Simulation summary

With r2SCAN+U, we obtain for ZnNiGeO₄ [P4₁22] (evaluated at temperature T = 300 K) a lattice thermal conductivity κ_L in the a direction of 21 W m-1 K-1, a phonon thermal conductivity along b of 21 W m-1 K-1 and a c-axis lattice thermal conductivity of 22 W m-1 K-1.
Calculations on Lu2Sn2O7 [Fd-3m] (at 300 K) with r2SCAN yield a lattice contribution to the thermal conductivity of 2.3 W m-1 K-1, an isotopically pure lattice thermal conductivity of 2.3 W m-1 K-1, a κ_lat (grain size 100 nm) of 1.9 W m-1 K-1, a phonon thermal diffusivity D_ph of 0.90 mm²/s, a C_V per unit volume of 2.59 MJ/(m³ K) and a heat-capacity-weighted anharmonic phonon linewidth as a percentage of frequency of 5.3.
Calculations on K₃Eu(PO₄)₂ [P2₁/m] (evaluated at temperature T = 300 K) with r2SCAN yield a lattice contribution to the thermal conductivity of 1.2 W m-1 K-1, an isotopically pure lattice thermal conductivity of 1.2 W m-1 K-1, a κ_lat (grain size 100 nm) of 1.0 W m-1 K-1, a phonon thermal diffusivity D_ph of 0.54 mm²/s and a C_V per unit volume of 2.14 MJ/(m³ K).
With r2SCAN, we obtain for MgMnVS₄ [Imm2] (evaluated at temperature T = 600 K) (remark: metallic, and in good metals electrons carry most of the heat; the lattice part leaves out scattering by electrons, so may be too high) a lattice thermal conductivity κ_L in the a direction of 2.6 W m-1 K-1, a phonon thermal conductivity along b of 2.4 W m-1 K-1 and a c-axis lattice thermal conductivity of 2.6 W m-1 K-1.
Calculations on perovskite LaZrO₂N (evaluated at temperature T = 300 K) with r2SCAN yield a lattice thermal conductivity κ_L in the a direction of 3.1 W m-1 K-1, a phonon thermal conductivity along b of 4.2 W m-1 K-1 and a c-axis lattice thermal conductivity of 3.4 W m-1 K-1.
Calculations on SrBi₆O₄(PO₄)₄ [P1̄] (evaluated at temperature T = 300 K) with r2SCAN yield a lattice thermal conductivity κ_L in the a direction of 1.2 W m-1 K-1, a phonon thermal conductivity along b of 1.0 W m-1 K-1 and a c-axis lattice thermal conductivity of 1.1 W m-1 K-1.
With r2SCAN+U, we obtain for MnGe(BO₃)₂ [R3̄] (evaluated at temperature T = 600 K) a lattice thermal conductivity κ_L in the a direction of 7.1 W m-1 K-1, a phonon thermal conductivity along b of 7.1 W m-1 K-1 and a c-axis lattice thermal conductivity of 4.5 W m-1 K-1.
Calculations on K2Bi8Se13 [C2/m] (at 300 K) with r2SCAN+rVV10 yield a lattice contribution to the thermal conductivity of 0.99 W m-1 K-1, an isotopically pure lattice thermal conductivity of 0.99 W m-1 K-1, a κ_lat (grain size 100 nm) of 0.78 W m-1 K-1, a phonon thermal diffusivity D_ph of 0.73 mm²/s, a C_V per unit volume of 1.35 MJ/(m³ K) and a heat-capacity-weighted anharmonic phonon linewidth as a percentage of frequency of 4.5. When K2Bi8Se13 (β, P21/m) is measured, the thermal conductivity is 1.3 W/(m K) (single crystal, 298 K, approximate value, n-type, degenerate).
Calculations on Ag₃NbTe₄ [P4̄3m] (evaluated at temperature T = 300 K) with r2SCAN+rVV10 yield a lattice contribution to the thermal conductivity of 2.8 W m-1 K-1, an isotopically pure lattice thermal conductivity of 2.8 W m-1 K-1, a κ_lat (grain size 100 nm) of 1.3 W m-1 K-1, a phonon thermal diffusivity D_ph of 2.2 mm²/s, a C_V per unit volume of 1.26 MJ/(m³ K) and a heat-capacity-weighted anharmonic phonon linewidth as a percentage of frequency of 2.3.
Calculations on AuGaS₂ [R3̄m] (evaluated at temperature T = 300 K) with r2SCAN yield a lattice contribution to the thermal conductivity of 7.5 W m-1 K-1, an isotopically pure lattice thermal conductivity of 7.6 W m-1 K-1, a κ_lat (grain size 100 nm) of 4.3 W m-1 K-1, a phonon thermal diffusivity D_ph of 4.1 mm²/s, a C_V per unit volume of 1.86 MJ/(m³ K) and a heat-capacity-weighted anharmonic phonon linewidth as a percentage of frequency of 2.6.
Calculations on SrBiO2Br [Cmcm] (at 600 K) with r2SCAN yield a lattice contribution to the thermal conductivity of 1.7 W m-1 K-1, an isotopically pure lattice thermal conductivity of 1.7 W m-1 K-1, a κ_lat (grain size 100 nm) of 1.5 W m-1 K-1, a phonon thermal diffusivity D_ph of 0.88 mm²/s, a C_V per unit volume of 1.88 MJ/(m³ K) and a heat-capacity-weighted anharmonic phonon linewidth as a percentage of frequency of 5.5.
With r2SCAN+rVV10, we obtain for Nd2TeS2 [P-3m1] (at 600 K) a lattice thermal conductivity κ_L in the a direction of 1.8 W m-1 K-1, a phonon thermal conductivity along b of 1.8 W m-1 K-1 and a c-axis lattice thermal conductivity of 2.1 W m-1 K-1.
Calculations on Mg₈Mn₃O₁₁ [R3̄m] (evaluated at temperature T = 600 K) with r2SCAN+U yield a lattice contribution to the thermal conductivity of 6.0 W m-1 K-1, an isotopically pure lattice thermal conductivity of 6.1 W m-1 K-1, a κ_lat (grain size 100 nm) of 5.3 W m-1 K-1, a phonon thermal diffusivity D_ph of 1.5 mm²/s, a C_V per unit volume of 3.96 MJ/(m³ K) and a heat-capacity-weighted anharmonic phonon linewidth as a percentage of frequency of 3.8.
Calculations on MgCdSe₂ [Pc] (evaluated at temperature T = 300 K) with r2SCAN+rVV10 yield a lattice thermal conductivity κ_L in the a direction of 3.9 W m-1 K-1, a phonon thermal conductivity along b of 2.2 W m-1 K-1 and a c-axis lattice thermal conductivity of 2.9 W m-1 K-1.
Calculations on Cr₂VS₄ [C2/m] (evaluated at temperature T = 300 K) with r2SCAN yield a lattice thermal conductivity κ_L in the a direction of 11 W m-1 K-1, a phonon thermal conductivity along b of 17 W m-1 K-1 and a c-axis lattice thermal conductivity of 14 W m-1 K-1.
With r2SCAN, we obtain for BeGeN₂ [I4̄2d] (evaluated at temperature T = 300 K) a lattice thermal conductivity κ_L in the a direction of 74 W m-1 K-1, a phonon thermal conductivity along b of 74 W m-1 K-1 and a c-axis lattice thermal conductivity of 88 W m-1 K-1.